DFT results

Within r²SCAN, the (001) surface of Pb5Bi2S8 (Cmcm) is found to have a surface energy per unit area of 0.20 J m⁻².

Within r²SCAN, SrGa3Al4 (P4/mmm) is found to have a R(450 nm) of 70 %, a R(550 nm) of 60 %, a R(633 nm) of 66 % and a R(650 nm) of 66 %.

3R-MoSeS (R3m) (T/K = 300) was studied in r2SCAN+rVV10, where its frequency ω at which the normalized cumulative κ_L reaches 50% equals 81 cm^-1 and its frequency ω at which the normalized cumulative κ_L reaches 90% equals 141 cm^-1.

Sr₃Pt₂Sn₇ intermetallic (Cmmm) was studied in r²SCAN, where its volume-specific absorption cross-section σ_abs/V of a small sphere in H₂O (400–700 nm) equals 19 μm²/μm³ and its volume-specific absorption cross-section σ_abs/V of a small sphere in H₂O (700–1350 nm) equals 5.5 μm²/μm³.